Calculated properties

Crystal & Space group & Functional & Result \\
\hline
scheelite-type YVO4 & I41/a & optPBE-vdW & conventional cell volume (Z = 4) 291.2 Å³ \\
rhombohedral Ni3B & No. 167 & DFT-PBEsol & conventional cell volume (hexagonal axes) 233.3 Å³; number of atoms in the cell 24 \\
rhombohedral HTaO3 & No. 161 & PET-OMat-S (machine-learned potential) & conventional cell volume (hexagonal axes) 273.5 Å³; number of formula units Z 6 \\
monoclinic Mg2Pd2Ga & No. 15 & DFT (r2SCAN) & conventional cell volume (20 atoms) 344.8 Å³; volume per atom 17.24 Å³ \\
cubic MnSi & No. 221 & PET-OMat-S (machine-learned potential) & conventional cell volume (Z = 1) 22.08 Å³ \\
triclinic Pd(O2)F2 & No. 2 & r2SCAN+rVV10 & conventional cell volume (10 atoms) 122.4 Å³ \\
trigonal LuScO3 & No. 156 & MACE-MPA-0 (machine-learned potential) & conventional cell volume 59.98 Å³; number of formula units Z 1 \\
orthorhombic CaZrO3 & Pnma & rigid-ion Morse (force field) & conventional cell volume 258.4 Å³; number of formula units Z 4 \\
MnFeGa2 & I4/mmm & DFT (r2SCAN) & conventional cell volume 107.8 Å³; number of atoms in the cell 8 \\
LiAuF4 & I4/mcm & hybrid DFT (HSE06) & conventional cell volume (Z = 4) 305.5 Å³; volume per atom 12.73 Å³ \\
α-AgAlO2 & - & r2SCAN+rVV10 & conventional cell volume (hexagonal axes, 12 atoms) 130.9 Å³ \\
SrFe4Si2P2 & C2/m & DFT (r2SCAN) & conventional cell volume 285.7 Å³; number of atoms in the cell 18; volume per atom 15.87 Å³ \\
MgGeN2 & P3m1 & revPBE & conventional cell volume (4 atoms) 50.26 Å³; volume per atom 12.57 Å³ \\
orthorhombic CsRbSr2Cl6 & No. 65 & PET-OMat-S+D3(BJ) (machine-learned potential) & conventional cell volume 688.6 Å³; number of atoms in the cell 20; volume per atom 34.43 Å³ \\
orthorhombic SrCaCd2 & No. 38 & DFT (r2SCAN) & conventional cell volume 261.8 Å³; number of formula units Z 2 \\
K4H3I & Pm-3m & AM05 & conventional cell volume (8 atoms) 265.5 Å³; volume per atom 33.19 Å³ \\
δ-Pd2Al3 & No. 164 & DFT (r2SCAN) & conventional cell volume (5 atoms) 79.46 Å³ \\
tetragonal AlB2N3 & No. 115 & DFT-PBEsol & conventional cell volume 87.00 Å³; number of formula units Z 2 \\
Al4RhNi & I422 & PET-OMat-S (machine-learned potential) & conventional cell volume 183.7 Å³; number of formula units Z 2; volume per atom 15.31 Å³ \\
body-centered cubic K & - & PBEsol+SOC & conventional cell volume (2 atoms) 141.6 Å³; volume per atom 70.81 Å³ \\
tetragonal Pb2TaO4 & No. 139 & DFT-PBEsol & conventional cell volume 210.0 Å³; number of atoms in the cell 14 \\
orthorhombic ordered Pt3Ge1.5Si0.5 & No. 38 & DFT-PBEsol & conventional cell volume (20 atoms) 314.6 Å³; volume per atom 15.73 Å³ \\
In4GeS4 & Pa-3 & DFT (r2SCAN) & conventional cell volume (72 atoms) 1863 Å³; volume per atom 25.87 Å³ \\
orthorhombic LuTaO4 & No. 65 & SevenNet-0 (machine-learned potential) & conventional cell volume 156.2 Å³; number of formula units Z 2; volume per atom 13.02 Å³ \\
triclinic Ca7Ge4Cl28 & No. 2 & r2SCAN+rVV10 & conventional cell volume 1148 Å³; number of atoms in the cell 39 \\
cubic Cu5Al & No. 216 & MACE-MPA-0 (machine-learned potential) & conventional cell volume 312.2 Å³; number of formula units Z 4; volume per atom 13.01 Å³ \\
tetragonal Ag2RhF6 & No. 136 & DFT (r2SCAN) & conventional cell volume (Z = 2) 267.1 Å³ \\
monoclinic AuCu3Sb4 & No. 10 & DFT-PBEsol & conventional cell volume (Z = 1) 159.9 Å³; volume per atom 19.99 Å³ \\
tetragonal YTaN2F2 & No. 115 & DFT-PBE & conventional cell volume (6 atoms) 75.15 Å³ \\
rock-salt MnO & Fm-3m & r2SCAN+U & conventional cell volume 87.60 Å³; number of atoms in the cell 8 \\
tetragonal NaAg4I5 & No. 139 & PBEsol+D3(BJ) & conventional cell volume (20 atoms) 534.3 Å³; volume per atom 26.72 Å³ \\
orthorhombic USi & No. 62 & DFT-PBEsol & conventional cell volume (8 atoms) 147.2 Å³ \\